Simulation summary

## Si, V migration by the interstitial mechanism, diamond-cubic, charge +2, unpaired electrons: 3
RPA+ on HSE06's orbitals results
three-dimensional diffusion barrier: 1.59 eV